Simulation summary

crystal, space group, method, result
monoclinic Ta2SiO7, "P21, #4", PBE, unit cell volume 276.0 Å³; number of atoms in the cell 20
trigonal MoZrS3Te, "P3m1, #156", rev-vdW-DF2, unit cell volume 129.8 Å³; number of formula units Z 1
hexagonal PdYbAs, "P-62m, #189", r²SCAN, cell volume V (Z = 3) 171.2 Å³
Pb5Se2Te3, R-3m, PET-OMat-S (machine-learned potential), unit cell volume (hexagonal axes) 995.8 Å³; number of atoms in the cell 30